## γ-Be2(BO3)F
r²SCAN results
heat of formation: -3.01 eV per atom

## cristobalite-type BPO4, +1.5% biaxial strain in (001), no Poisson relaxation
r²SCAN results
me*: 0.56 m_e

## Rb2O2 in I4_1/amd, #141
HSE results
calculated band gap Eg: 1.48 eV

## PtAl2 in Fm-3m, on the lattice of PtSn2
rSCAN results
near-Fermi-level density of states (DOS, window half-width ≈ 0.2 eV): 0.445 states/eV per atom
average band velocity magnitude at EF: 9.630 10⁵ m/s

## CsI3(001) surface in Pnma, #62, thickness t = 15.1 Å
HSE06@PBE results
E_vac − E_VBM: 6.59 eV

## ScYAlN3 in P3m1, #156
GGA-PBEsol results
min. optical phonon freq. at Γ (imag. as negative): 146.6 1/cm
isotropic average of the lattice thermal conductivity tensor at room temperature: 8.178 W/(m·K)
lattice thermal conductivity κ⊥ (normal to c) at room temperature: 8.450 W/(m·K)
phonon thermal conductivity along the c-axis at room temperature: 7.634 W/(m·K)
isotropic average of the lattice thermal conductivity tensor at room temperature in the absence of isotopic disorder: 8.180 W/(m·K)

## Cs2Ba(O2)2 in I-42d, #122
r²SCAN results
V/N: 23.7 Å³/atom

## Ba2AlGaSi2H2 in Cm, #8
GGA-PBEsol results
heat of formation: -0.49 eV per atom

## ScPtZn2 in Pmmn, #59
r²SCAN results
mass density: 9.88 g/cc
energy relative to the most stable decomposition products: 23 meV/atom
atomisation energy per atom: 3.92 eV per atom
DOS at the Fermi level: 0.39 per eV per atom

## MnFe2O4 in I-4, #82
r2SCAN+U results
mass density: 3.93 g/cc
experiment: MnFe2O4 (spinel, Fd-3m): density = 5 g/cm³ (X-ray density)

## Au4BiPb in F-43m, #216
SevenNet-0 (machine-learned potential) results
heat of formation: -0.04 eV per atom

## Y2Co12Ni5 in C2/m, #12, double counting: fixed, kelvin: 600
PBEsol+DMFT at 600 K with a fixed double counting results
smaller of the magnetic-ion shares of the valence and conduction band edge states in DMFT, taken as 0 when no gap exists or a wide band sets it: 0.0 %